{"compound": "orthorhombic CoPS (cobalt phosphosulfide)", "space_group": "#31", "method": "DFT-r2SCAN", "unit cell volume (6 atoms) [Å³]": 80.70}